Simulation summary

With r2SCAN+rVV10, we obtain for Ge4SbTe5 in Immm a total magnetic moment of 0.00 μB per formula unit.
Calculations on B1 Ir2 in No. 194 with rev-vdW-DF2 yield a total magnetic moment of 0.00 μB per formula unit.
Calculations on SrAg2MnV2O8 in C2/c with r2SCAN+U (remark: the magnetic order is undecided) yield a total magnetic moment of 5.00 μB per formula unit.
With r²SCAN, we obtain for Be1 Cu3 Mg2 in No. 194 a total magnetic moment of 0.00 μB per formula unit.
Calculations on La3 N8 Th2 Ti2 in No. 139 with r²SCAN yield a total magnetic moment of 0.00 μB per formula unit.
Calculations on Cu2 Ge1 Ni1 O5 in No. 12 with r²SCAN yield a total magnetic moment of 4.00 μB per formula unit.
With r²SCAN, we obtain for C1 Cr2 In2 in No. 164 a total magnetic moment of 0.00 μB per formula unit.
With r²SCAN, we obtain for Sn1 Ti3 in No. 59 a total magnetic moment of 0.00 μB per formula unit.